Computed values

* Cs2NaMoCl6 double perovskite [Fm-3m]: DFT-HSE06 calculated electronic band gap 3.61 eV
* nickel palladium antimonide Ni2Pd6Sb [C2/m]: DFT-r2SCAN calculated electronic band gap 0.00 eV
* LaIr2P [P6222]: DFT-r2SCAN calculated electronic band gap 0.00 eV
* LuScB2O6 [R-3]: DFT-PBEsol calculated electronic band gap 4.49 eV
* hafnium silicide Hf2Si [I4/mcm], +2.4% equibiaxial strain in (001), other strain components zero: DFT-HSE06 calculated electronic band gap 0.00 eV
* Mg2Cd6S5Se3 [P3m1], on the lattice of Mg2Zn6S5Se3: DFT-HSE06 calculated electronic band gap 2.18 eV
* Ga5AlN4Sb2 [Pmm2]: DFT-HSE06 calculated electronic band gap 0.00 eV
* K2NiF4-type Ca2GeO4 [I4/mmm], +1% uniaxial strain along [110]: LC-ωPBE calculated electronic band gap 10.60 eV